DFT results

TbCoHg [Pnma] by PBE => unit cell volume 479.5 Å³, number of atoms in the cell 24
PtZnSi [P4/nmm, tetragonal] by PBEsol => volume of the conventional unit cell 97.87 Å³, number of formula units Z 2, volume per atom 16.31 Å³
ZrPtSn [F-43m, cubic] by r2SCAN+rVV10 => conventional cell volume 256.9 Å³, number of atoms in the cell 12
Hf3O4(CO4) [I-42m, tetragonal] by r²SCAN => unit-cell volume (24 atoms) 240.7 Å³
FeCu3Ni3 [R3m, rhombohedral] by PET-OMat-S (machine-learned potential) => volume of the conventional unit cell (hexagonal axes, Z = 3) 237.0 Å³
Mg3CdHf4Co6 [Pm] by PBEsol => volume of the conventional unit cell 220.2 Å³, number of formula units Z 1
Ga2S3 [R-3c] by SevenNet-0 (machine-learned potential) => unit cell volume (hexagonal axes) 569.9 Å³, number of atoms in the cell 30, volume per atom 19.00 Å³
Rb2AgCaCl5 [Cmc2_1, orthorhombic] by r2SCAN+rVV10 => cell volume (36 atoms) 1008 Å³, volume per atom 28.00 Å³
HfSnSe4 [Cmmm, orthorhombic] by PBEsol => unit-cell volume (12 atoms) 315.2 Å³
Pd2Ge [I4/mmm] by SevenNet-0 (machine-learned potential) (remark: doubtful: it relaxed to a cell whose proportions differ from the given one's by over 8%) => cell volume (6 atoms) 101.0 Å³
Fe2Co2PdNi [Cm, monoclinic] by PET-OMat-S (machine-learned potential) => cell volume V (Z = 2) 144.1 Å³, volume per atom 12.01 Å³
KCaP [F-43m, cubic] by r2SCANh => unit cell volume 369.4 Å³, number of atoms in the cell 12
Rb6AlSb3 [P21/m] by r2SCAN+rVV10 => unit-cell volume (Z = 2) 793.8 Å³
Li2TaNbN2Cl2 [P-6m2, hexagonal] by PBE+D3(BJ) => volume of the conventional unit cell 304.5 Å³, number of formula units Z 3
KV3F9 [Amm2, orthorhombic] by r2SCAN+U => conventional cell volume (26 atoms) 383.0 Å³, volume per atom 14.73 Å³
MgPt2Si2 [Cmcm] by PET-OMat-S (machine-learned potential) => cell volume (20 atoms) 334.6 Å³